Simulation summary

chalcopyrite silver indium ditelluride by DFT (PBEsol) -> volume of the conventional unit cell 527.8 Å³, number of atoms in the cell 16, volume per atom 32.99 Å³
tetragonal Ca6As2I2ClBr3 (P-4m2) by SevenNet-l3i5 (machine-learned potential) -> unit cell volume (14 atoms) 440.5 Å³, volume per atom 31.46 Å³
rhombohedral thallium arsenic selenide (R3m) by r2SCAN meta-GGA -> volume of the conventional unit cell (hexagonal axes) 632.9 Å³, number of formula units Z 3, volume per atom 30.14 Å³
monoclinic WO3 (P21/c) by r²SCAN+U -> unit-cell volume (32 atoms) 427.2 Å³
cubic PbMgBa6O2 (Fm-3m) by r2SCAN meta-GGA -> volume of the unit cell (Z = 4) 1357 Å³
tetragonal Zr3Hf2S10 (I4/mmm) by MACE-MPA-0 (machine-learned potential) -> cell volume (30 atoms) 610.7 Å³, volume per atom 20.36 Å³
triclinic Ni2YLaTe5 (P1) by r²SCAN+rVV10 -> cell volume 2161 Å³, number of atoms in the cell 72, volume per atom 30.01 Å³
monoclinic AlGaMn4P4 (C2/m) by DFT (PBE) -> unit cell volume 263.2 Å³, number of formula units Z 2
trigonal Sc4SnTe7 (P-3m1) by r²SCAN+rVV10 -> volume of the conventional unit cell 366.9 Å³, number of atoms in the cell 12
orthorhombic Ta3Ti5Ba3LiO21 (Cmc2_1) by DFT-LDA -> cell volume V (132 atoms) 1599 Å³
RhPt2Al2 (P-3m1) by vdW-DF3-opt1 -> volume of the conventional unit cell 75.76 Å³, number of formula units Z 1
scheelite-type lead molybdenum oxide by r2SCAN meta-GGA -> unit cell volume (24 atoms) 359.3 Å³
trigonal CrHg3O5 (P3) by r2SCAN meta-GGA -> volume of the unit cell 155.0 Å³, number of formula units Z 1, volume per atom 17.22 Å³
zinc blende magnesium monosulfide by PET-OMat-S (machine-learned potential) -> unit cell volume 184.8 Å³, number of atoms in the cell 8
rhombohedral Sn3HfS8 (R-3m) by PET-OMat-S+D3(BJ) (machine-learned potential) -> unit cell volume (hexagonal axes, 36 atoms) 823.5 Å³
rhombohedral perovskite lanthanum gallium oxide by PET-OMAD-S+D3(BJ) (machine-learned potential) -> cell volume (hexagonal axes) 350.3 Å³, number of atoms in the cell 30, volume per atom 11.68 Å³
Rb2BiH (Cmcm) by r2SCAN meta-GGA -> unit cell volume 710.6 Å³, number of formula units Z 4
cubic Al8PtPd3 (Pm-3m) by PET-OMAD-S (machine-learned potential) -> conventional cell volume 204.5 Å³, number of formula units Z 1, volume per atom 17.04 Å³
orthorhombic Mg7S3Te4 (Imm2) by DFT (PBEsol) -> cell volume (Z = 2) 787.2 Å³, volume per atom 28.11 Å³
monoclinic HgMgO2 (C2/c) by SevenNet-l3i5 (machine-learned potential) -> volume of the unit cell 221.3 Å³, number of formula units Z 4
Sc3SeTeS (C2/c) by r2SCAN meta-GGA -> unit cell volume 509.7 Å³, number of formula units Z 4, volume per atom 21.24 Å³
triclinic C16H20O3 (P-1) by r²SCAN+rVV10 -> cell volume (Z = 2) 659.1 Å³
Na2ErScTe4 (P2/m) by r²SCAN+rVV10 -> unit cell volume (8 atoms) 235.9 Å³
tetragonal Bi8Mg4CaBa3 (I4mm) by optPBE-vdW -> volume of the unit cell (32 atoms) 1090 Å³